First-principles data

AgI₄Sb (P2/c)
functional: r2SCAN+rVV10
net magnetic moment μ: 0.00 μ_B/atom